Simulation summary

Task: estimate the MACE-MPA-0+D3(BJ) (machine-learned potential) result for KYHf2O6 (space group I-42m, No. 121).
Answer: unit-cell volume 263.4 Å³ and number of atoms in the cell 20

Task: estimate the DFT (r2SCAN) result for Pd4HgO8 (space group R-3m).
Answer: unit-cell volume (hexagonal axes) 568.1 Å³, number of formula units Z 3 and volume per atom 14.57 Å³

Task: estimate the DFT (PBEsol) result for CdHg4Te5 (space group I-4, No. 82).
Answer: unit-cell volume 688.6 Å³ and number of atoms in the cell 20

Q: What does DFT (r2SCAN) give for Hf4Fe3Ir (space group Pmmm, No. 47)?
A: The unit-cell volume is 128.6 Å³ and the number of atoms in the cell is 8.

Task: estimate the DFT (r2SCAN) result for Ta3NbRh12 (space group Im-3m, No. 229).
Answer: unit-cell volume 463.4 Å³ and number of atoms in the cell 32

Task: estimate the SevenNet-l3i5 (machine-learned potential) result for SnGeO4 (space group I4_1md, No. 109).
Answer: unit-cell volume 269.3 Å³ and number of formula units Z 4

Q: What does r2SCAN+rVV10 give for Hg3W8Se16 (space group P-3m1, No. 164)?
A: The unit-cell volume (Z = 1) is 613.2 Å³ and the volume per atom is 22.71 Å³.

Task: estimate the r2SCANh result for Mg14CdZnO16 (space group P4/mmm).
Answer: unit-cell volume (32 atoms) 305.3 Å³

Q: What does PBEsol+D3(BJ) give for MgZn3Se4 (space group Pm)?
A: The unit-cell volume is 185.2 Å³, the number of formula units Z is 1 and the volume per atom is 23.14 Å³.

Task: estimate the DFT (r2SCAN) result for HfPdAl2 (space group P4/mmm, No. 123).
Answer: unit-cell volume 65.97 Å³, number of atoms in the cell 4 and volume per atom 16.49 Å³

Task: estimate the DFT (r2SCAN) result for NaInSnO4 (space group Pnma, No. 62).
Answer: unit-cell volume (Z = 4) 347.8 Å³ and volume per atom 12.42 Å³

Q: What does hybrid DFT (HSE06) give for Ta5Rh (space group Cmmm)?
A: The unit-cell volume is 205.9 Å³ and the number of atoms in the cell is 12.

Q: What does DFT (r2SCAN) give for tetragonal perovskite BaTiO3?
A: The unit-cell volume (5 atoms) is 64.90 Å³.

Q: What does DFT-LDA give for hcp Ti?
A: The unit-cell volume is 32.36 Å³ and the number of atoms in the cell is 2.

Q: What does DFT (PBEsol) give for Ag10Te4SeS (space group C2)?
A: The unit-cell volume is 775.8 Å³ and the number of formula units Z is 2.

Task: estimate the PET-OMat-S (machine-learned potential) result for Ti4CN3 (space group Pmmm, No. 47).
Answer: unit-cell volume (Z = 1) 78.06 Å³